[DFT-r2SCAN] Ac₂Zr₃O₉ (Pmma): unit cell volume = 845.6 Å³, number of formula units Z = 4
[vdW-DF-cx] MgCdSe₂ (R3m): volume of the conventional unit cell (hexagonal axes) = 670.5 Å³, number of formula units Z = 6, volume per atom = 27.94 Å³
[DFT-PBEsol] RhZn7 (Fm-3m): cell volume V = 434.9 Å³, number of atoms in the cell = 32
[vdW-DF3-opt2] C15 LaPt2 (Fd-3m): volume of the unit cell (Z = 8) = 475.0 Å³
[DFT-HSE06] AgNa2Cl3 (P-3m1): conventional cell volume = 134.1 Å³, number of formula units Z = 1
[DFT-PBEsol] Sc₄HfN₄ (R-3m): unit-cell volume (hexagonal axes, Z = 3) = 341.9 Å³
[DFT-r2SCAN] ThZr₅Ge₂O₁₆ (P-42m): conventional cell volume (24 atoms) = 278.4 Å³
[DFT-r2SCAN] Sr₂Al₃Ge (Cm): conventional cell volume = 301.7 Å³, number of atoms in the cell = 12
[GFN1-xTB (tight binding)] Zr₄SSe₇ (P3m1) (remark: doubtful: it relaxed to a cell whose proportions differ from the given one's by over 8%): unit cell volume = 288.6 Å³, number of formula units Z = 1
[PET-MAD-S 1.6 (machine-learned potential)] Cr₅B₃ (I4/mcm): unit cell volume (32 atoms) = 288.1 Å³
[revTPSS] BaIn2O4 (P21/c): volume of the unit cell (56 atoms) = 833.3 Å³, volume per atom = 14.88 Å³
[PET-OMat-S (machine-learned potential)] LuAs₂P (Pm): cell volume V (4 atoms) = 81.34 Å³